Simulation summary

Compound, Symmetry, Case, Method, Average electron effective mass [m_e]
Ba2CPNIBr, Cm, 1 + 1 superlattice, MS2, 1.09
PbPuH2F8, C2/m, -, DFT (r2SCAN), 43.00
Cm(CO3)F, P-62m, -, DFT (r2SCAN), 33.00
Rb2Ni(CO3)2, R-3m, -, r2SCAN+U, 4.00